HSE06 predicts that BaSrCeFeO6 in F-43m has a largest unsigned sphere-projected magnetic moment among iron sites of 3.64 μ_B.
HSE06 gives gillespite-type BaCrSi4O10 a largest unsigned sphere-projected magnetic moment among chromium sites of 3.03 μ_B.
HSE06 predicts that KTiBr4 in P-1, triclinic has a largest unsigned sphere-projected magnetic moment among titanium sites of 0.87 μ_B.
HSE06 predicts that MgFe4(PO4)4 in P1, triclinic has a largest unsigned sphere-projected magnetic moment among iron sites of 3.89 μ_B and a largest unsigned sphere-projected magnetic moment among oxygen sites of 0.13 μ_B.
HSE06 predicts that BiSc2RuO8 in Cmmm, orthorhombic has a largest unsigned sphere-projected magnetic moment among ruthenium sites of 0.60 μ_B.
HSE06 predicts that CdFe(SO4)2 in C2/m, monoclinic has a largest unsigned sphere-projected magnetic moment among iron sites of 3.46 μ_B.
HSE06 predicts that SrAgZn2F8 in I-4, tetragonal has a largest unsigned sphere-projected magnetic moment among silver sites of 0.68 μ_B.
HSE06 gives Li2AgPtF8 in Cmmm, orthorhombic a largest unsigned sphere-projected magnetic moment among silver sites of 0.58 μ_B and a largest unsigned sphere-projected magnetic moment among fluorine sites of 0.11 μ_B.
HSE06 predicts that Mn3Sn3Te2O16 in Cm, monoclinic has a largest unsigned sphere-projected magnetic moment among manganese sites of 4.17 μ_B.
HSE06 gives CsNaAgF6 in C2, monoclinic a largest unsigned sphere-projected magnetic moment among silver sites of 0.38 μ_B and a largest unsigned sphere-projected magnetic moment among fluorine sites of 0.24 μ_B.
HSE06 predicts that OsNF3 in Cmcm, orthorhombic has a largest unsigned sphere-projected magnetic moment among nitrogen sites of 0.44 μ_B and a largest unsigned sphere-projected magnetic moment among osmium sites of 0.42 μ_B.
HSE06 gives K3Na3VCl8 in R-3m a largest unsigned sphere-projected magnetic moment among vanadium sites of 2.54 μ_B.
HSE06 predicts that CuMg2TeO6 in P1, triclinic has a largest unsigned sphere-projected magnetic moment among copper sites of 0.77 μ_B.
HSE06 gives Ni5SnSe2 in I4/mmm, tetragonal a largest unsigned sphere-projected magnetic moment among nickel sites of 0.58 μ_B.
HSE06 predicts that AgZrSi2O7 in C2, monoclinic has a largest unsigned sphere-projected magnetic moment among silver sites of 0.54 μ_B.
HSE06 predicts that Fr3KHg2F9 in P-3m1, trigonal has a largest unsigned sphere-projected magnetic moment among mercury sites of 0.16 μ_B and a largest unsigned sphere-projected magnetic moment among fluorine sites of 0.12 μ_B.
HSE06 predicts that AcGaIO6 in P312, trigonal has a largest unsigned sphere-projected magnetic moment among oxygen sites of 0.13 μ_B and a largest unsigned sphere-projected magnetic moment among iodine sites of 0.11 μ_B.
HSE06 gives Ce4CI2BrCl2 in C2/m, monoclinic a largest unsigned sphere-projected magnetic moment among cerium sites of 1.03 μ_B.
HSE06 predicts that KCrH2F6 in C2/c has a largest unsigned sphere-projected magnetic moment among chromium sites of 2.40 μ_B.
HSE06 gives Fr2RbFeF6 in Fm-3m, cubic a largest unsigned sphere-projected magnetic moment among iron sites of 4.13 μ_B.
HSE06 predicts that MnMo2O8 in P-1, triclinic has a largest unsigned sphere-projected magnetic moment among manganese sites of 2.60 μ_B.
HSE06 gives Rb3La2CeO6 in C2/m, monoclinic a largest unsigned sphere-projected magnetic moment among cerium sites of 0.94 μ_B.
HSE06 predicts that Rb8Fe2O7 in P21/c, monoclinic has a largest unsigned sphere-projected magnetic moment among iron sites of 3.74 μ_B and a largest unsigned sphere-projected magnetic moment among oxygen sites of 0.19 μ_B.
HSE06 gives ZnPt2O6 in P-31m, trigonal a largest unsigned sphere-projected magnetic moment among oxygen sites of 0.24 μ_B and a largest unsigned sphere-projected magnetic moment among platinum sites of 0.21 μ_B.
HSE06 gives MnIF in P21/c a largest unsigned sphere-projected magnetic moment among manganese sites of 4.23 μ_B.
HSE06 gives AgHgF4 in I4/mcm a largest unsigned sphere-projected magnetic moment among silver sites of 0.62 μ_B.
HSE06 predicts that CoPO4·H2O in C2/c has a largest unsigned sphere-projected magnetic moment among cobalt sites of 3.08 μ_B and a largest unsigned sphere-projected magnetic moment among oxygen sites of 0.14 μ_B.
HSE06 predicts that Na6FeBr2Cl6 in Fm-3m, cubic has a largest unsigned sphere-projected magnetic moment among iron sites of 3.65 μ_B.
HSE06 predicts that Rb3Mn2InCl9 in P-3m1, trigonal has a largest unsigned sphere-projected magnetic moment among manganese sites of 4.41 μ_B and a largest unsigned sphere-projected magnetic moment among indium sites of 0.28 μ_B.
HSE06 predicts that Rb2(AsF6)F2 in C2/m has a largest unsigned sphere-projected magnetic moment among fluorine sites of 0.48 μ_B.
HSE06 predicts that KFe2I8 in C2/m, monoclinic has a largest unsigned sphere-projected magnetic moment among iron sites of 3.83 μ_B and a largest unsigned sphere-projected magnetic moment among iodine sites of 0.12 μ_B.
HSE06 predicts that Ba2CaCu3O6 in P4/mmm, tetragonal has a largest unsigned sphere-projected magnetic moment among copper sites of 0.57 μ_B and a largest unsigned sphere-projected magnetic moment among oxygen sites of 0.16 μ_B.